DFT results

1. Ti3CoPd2Ge3 (space group Amm2): PET-OMat-S (machine-learned potential) cell volume V (Z = 2) 273.1 Å³
2. InGaN2 (space group P4/mmm): TPSS cell volume V 45.82 Å³, number of formula units Z 1
3. Fe6Mn6Sc (space group Immm): DFT-r2SCAN cell volume V (Z = 2) 348.4 Å³
4. Au3PdBa4 (space group Pmm2): DFT-PBEsol cell volume V 249.4 Å³, number of atoms in the cell 8, volume per atom 31.17 Å³
5. CuPdP2 (space group P-3m1): PET-OMat-S (machine-learned potential) cell volume V 60.04 Å³, number of atoms in the cell 4, volume per atom 15.01 Å³
6. BiRaO2I (space group Cmcm): r²SCANh cell volume V (Z = 4) 537.6 Å³
7. RbAuS2O8 (space group P-1): DFT-HSE06 cell volume V 190.6 Å³, number of formula units Z 1, volume per atom 15.88 Å³
8. SC16 gallium arsenide: DFT-r2SCAN cell volume V (16 atoms) 337.3 Å³, volume per atom 21.08 Å³
9. YLaH4 (space group I4_1/amd): DFT-r2SCAN cell volume V (Z = 4) 321.4 Å³
10. Cu3Au-type InMg3: DFT-HSE06 cell volume V (Z = 1) 90.42 Å³
11. AgSbOS (space group P4/nmm): SevenNet-l3i5+D3(BJ) (machine-learned potential) cell volume V 132.9 Å³, number of atoms in the cell 8
12. PtIrMo6 (space group P4/mmm): DFT-r2SCAN cell volume V (8 atoms) 122.5 Å³
13. RhInSrO4 (space group Pmn2_1): DFT-r2SCAN cell volume V 346.6 Å³, number of atoms in the cell 28, volume per atom 12.38 Å³
14. Hf2RuRh (space group P4/mmm): DFT (LDA) cell volume V (Z = 1) 64.94 Å³, volume per atom 16.24 Å³
15. PtBaAs (space group P6_3/mmc): r²SCAN+rVV10 cell volume V (Z = 2) 153.8 Å³
16. magnesium hexafluorotitanate (space group R-3): DFT-r2SCAN cell volume V (hexagonal axes) 316.3 Å³, number of atoms in the cell 24
17. GaSc2N3 (space group Immm): DFT-PBEsol cell volume V (Z = 2) 128.1 Å³
18. ruthenium monoboride (space group I4_1md): PET-OMAD-S (machine-learned potential) cell volume V (Z = 4) 79.68 Å³
19. hafnium ditelluride (space group P-3m1): PBE+D3(BJ) cell volume V (3 atoms) 85.67 Å³
20. Au2InGa3 (space group P-4m2): DFT-r2SCAN cell volume V 121.3 Å³, number of formula units Z 1
21. silicon nitride (space group Pbam): DFT-r2SCAN cell volume V (28 atoms) 308.8 Å³
22. TaWMo2C4 (space group P-6m2): DFT-PBEsol cell volume V (8 atoms) 96.79 Å³
23. B2 ScRu (space group Pm-3m): PET-OMat-S (machine-learned potential) cell volume V (Z = 1) 33.12 Å³
24. gallium dichloride (space group Pnna): r²SCAN+rVV10 cell volume V (24 atoms) 630.2 Å³, volume per atom 26.26 Å³